Simulation summary

ScAlO3 in R3m
functional: DFT-r2SCAN
net moment: 0.00 μB/formula unit

tetragonal Ti3B2 in P4/mbm
functional: DFT-r2SCAN
total magnetic moment: 0.00 μB per formula unit

antiperovskite Co3SnC in Pm-3m
functional: DFT-r2SCAN
total magnetic moment: 2.93 μB per formula unit

tetragonal RhPt6Al in P4/mmm
functional: DFT-r2SCAN
total spin moment: 2.33 μB/formula unit